Calculated properties

BaNiRhP2 (I-4m2) by r2SCAN -> lowest optical phonon at the zone centre (negative if imaginary) 84.31 cm⁻¹
BiGaTe3 (Cmc2_1) by rVV10 -> lowest optical phonon at the zone centre (negative if imaginary) 15.48 cm⁻¹
indium tantalate (I4_1/a) by r2SCAN -> lowest optical phonon at the zone centre (negative if imaginary) 25.86 cm⁻¹, mean electronic relative permittivity 4.710, long-wavelength refractive index (mean over directions) 2.170, birefringence (extraordinary less ordinary index) -0.092
LaAlGe (I41md), on the lattice of LaNiGe by PBEsol -> lowest optical phonon at the zone centre (negative if imaginary) 90.41 cm⁻¹
Ni3Al2Sn (P-3m1) by r2SCAN -> lowest optical phonon at the zone centre (negative if imaginary) 105.1 cm⁻¹
B19 nitinol by PBEsol (remark: doubtful: it relaxed to a cell whose proportions differ from the given one's by over 8%) -> lowest optical phonon at the zone centre (negative if imaginary) 114.3 cm⁻¹
ordered Hf0.5Zr0.5S1.5Te0.5 (Cm) by rVV10 -> lowest optical phonon at the zone centre (negative if imaginary) 59.26 cm⁻¹
ZrRuCl6 (P31m) by r2SCAN+rVV10 -> lowest optical phonon at the zone centre (negative if imaginary) 61.07 cm⁻¹
ZnGa2GeO6 (R3) by PBEsol -> lowest optical phonon at the zone centre (negative if imaginary) 123.0 cm⁻¹, mean electronic relative permittivity 4.431, long-wavelength refractive index (mean over directions) 2.105, birefringence (extraordinary less ordinary index) -0.029
Hf2TiC2 (R-3m) by PET-OMAD-S (machine-learned potential) -> lowest optical phonon at the zone centre (negative if imaginary) 89.52 cm⁻¹
MgLa2SiO6 (I4/m), +1.2% biaxial strain in the (001) plane by r2SCAN -> lowest optical phonon at the zone centre (negative if imaginary) -69.12 cm⁻¹, mean electronic relative permittivity 4.367, long-wavelength refractive index (mean over directions) 2.090, birefringence (extraordinary less ordinary index) 0.024
ZrNbMn2 (P4/mmm) by PBEsol -> lowest optical phonon at the zone centre (negative if imaginary) 110.2 cm⁻¹
Rb2PtSe2 (Immm) by PET-OMat-S (machine-learned potential) -> lowest optical phonon at the zone centre (negative if imaginary) 45.21 cm⁻¹
AgAu5Cd2 (I4/mmm) by PET-MAD-S 1.6 (machine-learned potential) -> lowest optical phonon at the zone centre (negative if imaginary) 53.55 cm⁻¹
CaCdH2O2F2 (Pm) by r2SCAN -> lowest optical phonon at the zone centre (negative if imaginary) 81.70 cm⁻¹, mean electronic relative permittivity 2.574, long-wavelength refractive index (mean over directions) 1.604
B2AsSb (R3m), under uniaxial strain of +1.5% in the [1-100] direction by r2SCAN -> lowest optical phonon at the zone centre (negative if imaginary) 115.9 cm⁻¹, mean lattice thermal conductivity at 300 K 270.8 W/(m K), lattice thermal conductivity across the c axis at 300 K 312.2 W/(m K), lattice thermal conductivity along the c axis at 300 K 187.8 W/(m K), mean lattice thermal conductivity at 300 K with a single isotope of each element 350.5 W/(m K)
CsKTe (P4/nmm) by PET-OMAD-S+D3(BJ) (machine-learned potential) -> lowest optical phonon at the zone centre (negative if imaginary) 37.60 cm⁻¹
ordered Cd0.2Zn0.8Se0.8Te0.2 (R3m) by GAM -> lowest optical phonon at the zone centre (negative if imaginary) 26.33 cm⁻¹
SnCd4Se5 (I-4), biaxial ε_∥ = +2%, (001) plane by PBEsol -> lowest optical phonon at the zone centre (negative if imaginary) 36.89 cm⁻¹, mean electronic relative permittivity 8.353, long-wavelength refractive index (mean over directions) 2.890
CaYC4 (Cmmm), under uniaxial strain of +2% in the [001] direction by PBEsol -> lowest optical phonon at the zone centre (negative if imaginary) 92.88 cm⁻¹
orthorhombic zirconium molybdate, uniaxial ε_[010] = +2%, ε_⊥ = 0 by PBEsol -> lowest optical phonon at the zone centre (negative if imaginary) 34.24 cm⁻¹, mean electronic relative permittivity 3.689, long-wavelength refractive index (mean over directions) 1.921
Sr4Ga3Ge (Pmm2) by SevenNet-0 (machine-learned potential) -> lowest optical phonon at the zone centre (negative if imaginary) 36.63 cm⁻¹
calcium disulfide (C2/c) by MACE-MPA-0 (machine-learned potential) -> lowest optical phonon at the zone centre (negative if imaginary) 86.05 cm⁻¹
ScIrCoGa (F-43m) by SevenNet-0 (machine-learned potential) -> lowest optical phonon at the zone centre (negative if imaginary) 95.95 cm⁻¹
PtPd4Cu3 (Pmmm) by PBEsol -> lowest optical phonon at the zone centre (negative if imaginary) 88.19 cm⁻¹
ordered Sn0.1Si0.3Ge0.6 (Cm) by PET-OMat-S (machine-learned potential) -> lowest optical phonon at the zone centre (negative if imaginary) 65.06 cm⁻¹
PdAuIn2 (P-3m1), biaxial ε_∥ = -1.5%, (0001) plane by HSE06 -> lowest optical phonon at the zone centre (negative if imaginary) 92.86 cm⁻¹
LiSrP (P-6m2), biaxial ε_∥ = +1.2%, (11-20) plane by AM05 -> lowest optical phonon at the zone centre (negative if imaginary) 120.0 cm⁻¹
BaZnGa (P6_3/mmc), cell parameters taken from SrZnGa by PET-OMat-S (machine-learned potential) -> lowest optical phonon at the zone centre (negative if imaginary) 70.88 cm⁻¹
Co3Si (P6_3/mmc), biaxial ε_∥ = +3%, (10-10) plane by PET-MAD-S 1.6 (machine-learned potential) -> lowest optical phonon at the zone centre (negative if imaginary) 38.95 cm⁻¹
TiIrRhPt (Pmmm), under uniaxial strain of +1.5% in the [100] direction by r2SCAN -> lowest optical phonon at the zone centre (negative if imaginary) 121.8 cm⁻¹
ordered TiS0.5Se1.5 (P-1) by r2SCAN+rVV10 -> lowest optical phonon at the zone centre (negative if imaginary) 49.70 cm⁻¹